Calculated properties

compound	symmetry	functional	λ⟨ω²⟩ (r2SCAN, with any SOC correction) [meV²]	logarithmic moment ω_log of the Eliashberg spectral function at the r2SCAN level, after any spin-orbit correction [meV]
beta-Nb2C	P-31m	r2SCAN	362	23.8